DFT results

CaBi3O4Te2 [#63] by r2SCAN → total magnetization 0.00 μB per formula unit
MgBe8Cd7Ge16P32 [#82] by r2SCANh → total spin moment 0.00 μB per formula unit